First-principles data

When rhombohedral lanthanum aluminum hydride (LaAlH₆) (R3̄m) is calculated with HSE06, the cell volume (hexagonal axes, Z = 3) is 230.2 Å³ and the volume per atom is 9.590 Å³.

When KNaTe (Pnma) is calculated with r2SCAN, the volume of the conventional unit cell is 407.8 Å³ and the number of formula units Z is 4.

We ran PBE on trigonal ZnCd₂S₂Se (P3m1) and found that its conventional cell volume (Z = 1) is 151.5 Å³.

When monoclinic intermetallic Au₅In (P2/m) is calculated with HSE06, the unit cell volume (Z = 1) is 108.8 Å³.